Formula; Symmetry; Functional; Result
Ta6CrMo5; Immm; DFT-PBEsol; "unit cell volume 384.4 Å³; number of formula units Z 2; volume per atom 16.02 Å³"
Ti2CN; P4/mmm; PET-MAD-S 1.6 (machine-learned potential); conventional cell volume (4 atoms) 39.52 Å³
Sr4AuGa; P4/mmm; PET-OMat-S (machine-learned potential); "unit-cell volume 223.6 Å³; number of atoms in the cell 6"
Zn2SiO4-III; Pnma; DFT-r2SCAN; "cell volume V 346.4 Å³; number of formula units Z 4"
Mg13ZnGe14Sb27P; P1; HSEsol; unit cell volume (56 atoms) 1677 Å³
Mg2PbSnSe4; Pmm2; MACE-MPA-0 (machine-learned potential); "unit cell volume 201.7 Å³; number of formula units Z 1"
Li2PbF4; I422; DFT-r2SCAN; "unit cell volume 180.7 Å³; number of atoms in the cell 14"
Mg2La2Ag2Si3Ge; C2; r²SCAN+SOC; "unit cell volume 413.2 Å³; number of atoms in the cell 20; volume per atom 20.66 Å³"
KAu11Ga20; P4mm; r²SCAN+rVV10; conventional cell volume (32 atoms) 609.3 Å³
HfPd2Li; Fm-3m; PET-OMAD-S (machine-learned potential); "unit cell volume (16 atoms) 249.4 Å³; volume per atom 15.59 Å³"
GaAlP2; I-42d; mBEEF; "conventional cell volume 326.9 Å³; number of formula units Z 4; volume per atom 20.43 Å³"
KNa3Mg4(BO3)4; R3; DFT-r2SCAN; "unit cell volume (hexagonal axes) 853.9 Å³; number of formula units Z 3"
KSrCrF6; P-31c; r²SCAN+U; "volume of the unit cell 304.6 Å³; number of atoms in the cell 18"
Ir4GeSi3; R3; SevenNet-0 (machine-learned potential); conventional cell volume (hexagonal axes, 24 atoms) 335.9 Å³
Na3NbO4; I-42m; DFT-r2SCAN; "unit cell volume 253.8 Å³; number of atoms in the cell 16; volume per atom 15.86 Å³"
ZnGeF4; P21; DFT-r2SCAN; "unit cell volume 183.2 Å³; number of formula units Z 2; volume per atom 15.27 Å³"
Hf3Zr2NbN6; C2/m; DFT-r2SCAN; unit cell volume (24 atoms) 279.1 Å³
Pd2IrPtGe4; Pm; SCAN; "cell volume V (Z = 1) 125.1 Å³; volume per atom 15.63 Å³"
SrCdSn2O6; R3; DFT (LDA); "cell volume (hexagonal axes) 398.2 Å³; number of formula units Z 3"
PbAlF5; I4/m; DFT-r2SCAN; unit cell volume (112 atoms) 1463 Å³
TiVPtS6; Cm; rev-vdW-DF2; "cell volume V 331.5 Å³; number of formula units Z 2"
V2H; C2/m; DFT-PBE; conventional cell volume (Z = 2) 57.84 Å³
SrIrAl5; P4/mmm; DFT-r2SCAN; "unit cell volume 135.2 Å³; number of formula units Z 1; volume per atom 19.31 Å³"
Sn7GeSi4C4; Cm; DFT-PBEsol; "unit-cell volume 584.5 Å³; number of formula units Z 2; volume per atom 18.27 Å³"